LaMgMnGe2 [I-4m2, tetragonal] by DFT-r2SCAN → interband ε2 (3 eV) 13, interband ε2 (5 eV) 9.5
Ba5Eu8Zn4O21 [I4/m] by DFT-r2SCAN → energy above hull 0.0 meV/atom, cohesive energy 5.21 eV/atom, density 7.37 g/cm³
NbMn2Al5 [I4/mmm, tetragonal] by r2SCAN with spin–orbit coupling → orbital moments (spins along c, Nb) -0.007 μB, orbital moments (spins along a, Nb) -0.007 μB
Y5Ge3 [P63/mcm, hexagonal], dilute Ca impurity by DFT-r2SCAN (remark: it replaces Y) → heat of solution at saturation 0.10 eV, change of volume 2.0 Å³ per solute atom
BaRuRhAs2 [I-4m2], 99Ru Mössbauer spectrum by DFT-r2SCAN → isomer shift against Ru metal (Ru) -0.52 mm/s, quadrupole coupling (Ru) 0.05 mm/s, field gradient Vzz (Ru) 0.59 ×10²¹ V/m², field gradient's asymmetry (Ru) 0.00
WCr [Pm-3m, cubic] by DFT-r2SCAN → magnetisation 0.026 T, spin polarisation at Fermi level -37 %
amorphous Sb18Ge17Te65 by r2SCAN with HSE06's shift (remark: a learned potential made the glass) → refractive index at 1550 nm 4.844
Ta6O13(TeO3)2 [P63/m, hexagonal] by r2SCAN+rVV10 → hole mass (in the ab plane) 7.1 m_e, hole mass (along c) 0.96 m_e
CsYbBr3 [Pm-3m], electrons by r2SCAN with spin–orbit coupling (remark: The undoped crystal's own electrons and holes change the coefficient by 10 μV/K or more up to 10¹⁹ per cm³ at 600 K and up to 10¹⁹ at 900 K, and the second set's often at heavier doping and lower temperature too. Those values hang on the gap, and on giving electrons and holes the same relaxation time. r2SCAN usually makes a gap too narrow. HSE06 gives these bands a gap of 2.36 eV) → highest power factor over relaxation time (with a coefficient of at least 100 microvolt per K, 300 K) 2.3 ×10¹⁰ W/(m K² s), highest power factor over relaxation time (with a coefficient of at least 100 microvolt per K, 600 K) 29 ×10¹⁰ W/(m K² s)
HgGa4As4Se [R3m, rhombohedral] by r2SCAN+rVV10 → formation energy -0.4 eV/atom
Y4RhTeSe2 [P2/m, monoclinic] by r2SCAN+rVV10 → electrons per atom (filled shells, Te 5p) 4.5, band centre from the Fermi level (filled shells, Te 5p) -4.30 eV, electrons per atom (filled shells, Se 4p) 4.7, band centre from the Fermi level (filled shells, Se 4p) -4.54 eV
Ti11Ir4Ga9 [Cmmm, orthorhombic] by DFT-r2SCAN → volume 16 Å³/atom